Computed values

Ca2SnGe (Amm2) | r2SCAN | distance to the convex hull 22 meV/atom | atomisation energy per atom 3.56 eV atom⁻¹ | D(E_F) 0.38 per eV per atom | bare Sommerfeld coefficient 3.56 mJ/(mol K²) | density 4.10 g/cm^3 | E_form (SOC) -0.732 eV atom⁻¹
ZrVCo (Imma, no. 74) | r2SCAN | distance to the convex hull 53 meV/atom | atomisation energy per atom 5.19 eV atom⁻¹ | D(E_F) 0.85 per eV per atom | bare Sommerfeld coefficient 6.03 mJ/(mol K²) | density 7.45 g/cm^3
WNiRh2 (I4/mmm, no. 139) | r2SCAN | distance to the convex hull 45 meV/atom | atomisation energy per atom 6.06 eV atom⁻¹ | D(E_F) 0.83 per eV per atom | bare Sommerfeld coefficient 7.88 mJ/(mol K²) | density 13.92 g/cm^3 | E_form (SOC) -0.178 eV atom⁻¹
Tl2U2SnSe6 (C2/m, no. 12) | r2SCAN+rVV10 | distance to the convex hull 18 meV/atom | atomisation energy per atom 4.35 eV atom⁻¹ | D(E_F) 0.20 per eV per atom | bare Sommerfeld coefficient 5.3 mJ/(mol K²) | density 7.07 g/cm^3 | E_form (SOC) -1.020 eV atom⁻¹
Sr2Ir3ZnGe4 (P-4m2, no. 115) | r2SCAN | distance to the convex hull 106 meV/atom | atomisation energy per atom 4.74 eV atom⁻¹ | D(E_F) 0.59 per eV per atom | bare Sommerfeld coefficient 13.9 mJ/(mol K²) | density 9.61 g/cm^3 | E_form (SOC) -0.534 eV atom⁻¹
Na5V3F12 (P-62m, no. 189) | r2SCAN+U | distance to the convex hull 13 meV/atom | D(E_F) 0.29 per eV per atom | bare Sommerfeld coefficient 13.8 mJ/(mol K²) | density 3.36 g/cm^3
V2AuN (R-3m, no. 166) | r2SCAN | distance to the convex hull 72 meV/atom | atomisation energy per atom 5.14 eV atom⁻¹ | D(E_F) 0.42 per eV per atom | bare Sommerfeld coefficient 3.96 mJ/(mol K²) | density 10.52 g/cm^3 | E_form (SOC) -0.762 eV atom⁻¹
Sr2In3Ga5 (P-4m2, no. 115) | r2SCAN | distance to the convex hull 38 meV/atom | atomisation energy per atom 2.91 eV atom⁻¹ | D(E_F) 0.22 per eV per atom | bare Sommerfeld coefficient 5.1 mJ/(mol K²) | density 5.97 g/cm^3